According to r²SCAN, tetragonal PbAu3Pd4 in I4/mmm, #139 has a theoretical Eg^SOC of 0.00 eV.

According to r²SCAN, cubic HfCu3Se4 in P-43m, #215 has a theoretical Eg^SOC of 0.00 eV.

At the HSE06 level, RbHgTe in Imm2 shows a theoretical Eg^SOC of 0.00 eV.

At the r2SCANh level, monoclinic BiGa24In8P31 in Cm, #8 shows a theoretical Eg^SOC of 0.93 eV, a ρ of 4.48 g cm⁻³ and a decomposition energy ΔEd (compound minus competing phases) of 74 meV atom⁻¹.

At the r²SCAN level, monoclinic Au2Ag5Pd in Cm, #8 shows a theoretical Eg^SOC of 0.00 eV.

According to r²SCAN, tetragonal InRu5Hf2B2 in P4/mbm, #127 has a theoretical Eg^SOC of 0.00 eV.

At the r²SCAN level, Ca2Au3Ga2 in Cmcm shows a theoretical Eg^SOC of 0.00 eV.

According to HSE06, a random alloy of ZnS0.969O0.031 in F-43m has a theoretical Eg^SOC of 3.13 eV and a theoretical band-gap bowing of 6.52 eV.